Formula & Symmetry & Functional & Result \\
\hline
WNiSe$_4$ & P2/c, #13 & HSE06 & cell volume V 224.9 Å³; number of atoms in the cell 12; volume per atom 18.74 Å³ \\
CaSrS$_2$ & R$\bar{3}$m, #166 & vdW-DF-cx & cell volume V (hexagonal axes) 298.4 Å³; number of formula units Z 3; volume per atom 24.86 Å³ \\
Ga$_3$InP$_4$ & P$\bar{4}$m2, #115 & PET-MAD-S 1.6 (machine-learned potential) & cell volume V (8 atoms) 172.2 Å³; volume per atom 21.52 Å³ \\
BiInRb$_2$Br$_6$ & Fm$\bar{3}$m, #225 & PET-OMat-S (machine-learned potential) & cell volume V (Z = 4) 1703 Å³ \\
NpNaKBr$_6$ & P$\bar{3}$1c, #163 & r2SCAN+U & cell volume V 670.0 Å³; number of formula units Z 2 \\
chromium diphosphide & P$\bar{6}$m2, #187 & vdW-DF3-opt1 & cell volume V 42.67 Å³; number of formula units Z 1 \\
LaPbHfAs3 & P21/m & PBEsol & cell volume V (Z = 2) 285.3 Å³; volume per atom 23.77 Å³ \\
AlZn$_2$MgLa & I$\bar{4}$m2, #119 & r2SCAN & cell volume V 212.0 Å³; number of atoms in the cell 10; volume per atom 21.20 Å³ \\
palladium(II) diphosphate & C2/m, #12 & r2SCAN & cell volume V (22 atoms) 330.2 Å³ \\
tetragonal Al4BiSb3 & I-42m & r2SCAN+rVV10 & cell volume V (Z = 2) 477.4 Å³ \\
Ca$_3$SiSe$_5$ & P2$_1$/m, #11 & r2SCAN & cell volume V 2020 Å³; number of atoms in the cell 72 \\
SbAs$_3$O$_4$F$_4$ & P1, #1 & r2SCAN+D3(BJ) & cell volume V (Z = 1) 199.1 Å³; volume per atom 16.59 Å³ \\
CsB(OH)4·2H2O & P-421c & r2SCAN & cell volume V (32 atoms) 312.6 Å³ \\
BaSrCaFeO5 & Imm2 & PET-OMat-S (machine-learned potential) & cell volume V (18 atoms) 264.3 Å³ \\
Ag3AsO4 & P-43n & r2SCAN & cell volume V 232.0 Å³; number of formula units Z 2 \\
Sn3Si5 & P3m1 & PET-OMAD-S (machine-learned potential) & cell volume V 200.2 Å³; number of formula units Z 1; volume per atom 25.03 Å³ \\